Task: estimate the DFT (r2SCAN) result for rhombohedral TlBe2(BO3)F2 (R32) (remark: signs depend on the cell's orientation).
Answer: piezoelectric strain coefficient (d11) -0.3 pC/N and piezoelectric strain coefficient (d14) -0.3 pC/N

Q: What does hybrid DFT (HSE06) give for the (110) surface of VPtGa (I4mm) (5.9 Å film)?
A: The density of states within about 0.2 eV of the Fermi level is 0.408 states/eV per atom.

Q: What does DFT (r2SCAN) give for a single vanadium impurity atom in tetragonal NbSiAs (P4/nmm) (remark: it replaces Nb; with a chemical potential of -1.68 eV for the replaced atom)?
A: The heat of solution from its element is -0.92 eV.

Q: What does r2SCAN+rVV10 give for Tl3TeF (Pm-3m)?
A: The energy above hull is 54 meV/atom, the cohesive energy is 3.00 eV/atom, the density is 8.80 g/cm³ and the formation energy with spin-orbit coupling is -0.823 eV/atom.

Task: estimate the DFT (r2SCAN) result for hexagonal Sc3NiAu2Zn3 (P-62m).
Answer: plasma frequency 4.66 eV, rms Fermi velocity 4.70 ×10⁵ m/s, resistivity times mean free path 11.6 ×10⁻¹⁶ Ω m², lowest plasma frequency 4.10 eV, highest plasma frequency 5.63 eV and resistivity times mean free path along best axis 7.51 ×10⁻¹⁶ Ω m²

Task: estimate the DFT (r2SCAN) result for orthorhombic GaO (Immm).
Answer: strongest infrared line 211 cm-1, strongest infrared line's intensity 570 km/mol, total infrared intensity 1363 km/mol and highest polar longitudinal frequency 616 cm-1

Task: estimate the r2SCAN+rVV10 result for orthorhombic RbAgCu2Br4 (I222).
Answer: mean Bader basin volume (Rb) 26.8 Å³, mean Bader basin volume (Ag) 22.8 Å³, mean Bader basin volume (Cu) 17.7 Å³ and mean Bader basin volume (Br) 34.4 Å³

Task: estimate the PET-OMat-S (machine-learned potential) result for PuPt2Si2 (P4/nmm) (+0.5% biaxial strain in the (001) plane) (remark: not the ground state).
Answer: volume 18 Å³ per atom

Q: What does DFT (r2SCAN) give for hexagonal LiLaPd (P-62m) (on the lattice of MgLaPd)?
A: The density of states within about 0.2 eV of the Fermi level is 0.592 states/eV per atom.

Task: estimate the r2SCAN+rVV10 result for monoclinic K2Mn2C12O12·2H2O (P2_1/c).
Answer: electrons per atom (filled shells, K 3p) 6.0, band centre from the valence band top (filled shells, K 3p) -13.24 eV, electrons per atom (filled shells, Mn 3d) 5.2, band centre from the valence band top (filled shells, Mn 3d) -1.80 eV, electrons per atom (filled shells, H 1s) 0.4 and band centre from the valence band top (filled shells, H 1s) -9.24 eV

Q: What does r2SCAN with HSE06 band edges give for ScSi on InAlP2(001) (remark: this method failed a lab check: a barrier's change between two contacts on one III–V crystal; this method failed a lab check: a barrier's change between two nitrides or other such compounds on Si or Ge)?
A: The electron barrier is 0.87 eV and the hole barrier is 1.36 eV.

Task: estimate the DFT (r2SCAN) result for cubic TiCoRhSi (F-43m).
Answer: net magnetic moment 0.5 μB per atom

Q: What does PET-OMat-S (machine-learned potential) give for orthorhombic In2Ga2As2PSb (Cmm2)?
A: The shear modulus (Hill average) is 29.20 GPa, the Young's modulus (Hill average) is 73.65 GPa, the highest zone-centre vibration of the computed cell is 287.1 cm⁻¹, the energy of mixing from In2Ga2P3Sb and In2Ga2As3Sb in the Cmm2 structure is 2.744 meV/atom, the Poisson's ratio (Hill average) is 0.261 and the Vickers hardness (empirical estimate) is 4.409 GPa.

Task: estimate the vdW-DF3-opt1 result for TiSi2C3 (P3m1).
Answer: hole mass (harmonic mean over directions) 0.746 m_e

Task: estimate the DFT (r2SCAN) result for orthorhombic Ta3FeRu2 (Cmmm).
Answer: sizes of spin moments (with spin-orbit coupling, Fe) 2.16 μB and net spin moment (with spin-orbit coupling) 2.09 μB per formula unit

Task: estimate the derived from diffusion Monte Carlo on cohesion (with LDA's fixed nodes) and from the RPA on formation and cohesion (on r2SCAN's orbitals) result for BN (F-43m).
Answer: shortfall of the RPA's cohesive energy 0.33 eV per atom

Q: What does DFT (r2SCAN) give for tetragonal BaMg4Sn8 (I4/mmm)?
A: The states at Fermi level with spin-orbit coupling is 0.49 per eV per atom.

Q: What does DFT (r2SCAN) give for tetragonal Mn2Ni9Al (P4/mmm)?
A: The width of hyperbolic range is 0.00 eV and the mean interband ε2 from 800 to 2500 nm is 33.

Q: What does r2SCAN+rVV10 shifted to the HSE06 gap give for FrYPo2 (P63/mmc)?
A: The refractive index at long wavelengths is 2.67, the electronic permittivity is 7.13, the refractive index at 589 nm is 3.22, the birefringence at long wavelengths is 0.082, the birefringence at 589 nm is 0.063 and the onset of direct absorption at 1 per μm is 2.15 eV.

Task: estimate the DFT (LDA) result for tetragonal FeBiO4 (I4_1/a) (at 3 GPa).
Answer: theoretical band gap 0.0 eV

Task: estimate the DFT (r2SCAN) result for rhombohedral Sc3O2S2 (R-3m) (spin-orbit: if heavy).
Answer: logarithmic mean energy of the phonons that couple 31.2 meV, London penetration depth without defects in r2SCAN, with any correction for spin-orbit coupling 101 nm, coherence length without defects in r2SCAN, with any correction for spin-orbit coupling 9 nm, spread of the superconducting gap over the Fermi surface in r2SCAN, with any correction for spin-orbit coupling 82 % and product of λ and the phonons' mean square energy in r2SCAN, with any correction for spin-orbit coupling 1435 meV²

Q: What does AM05 give for tetragonal CuAuSn2Sb2 (P-4m2)?
A: The volume is 24 Å³ per atom.

Q: What does r2SCAN with HSE06 band edges give for a Zn interstitial in monoclinic Zn4V2O9 (P2_1)?
A: The transition level above valence band (+2/+1) is 2.80 eV, the transition level below conduction band (+2/+1) is 1.19 eV and the transition level above valence band (+1/0) is 3.01 eV.

Task: estimate the DFT (r2SCAN) result for double perovskite Sr2CaWO6 (P2_1/c) (at 600 K).
Answer: cubic forces at classical thermal displacements percent of harmonic 23, four phonon percent of heat carrying phonons scattering 19 and tunnelling percent of conductivity 37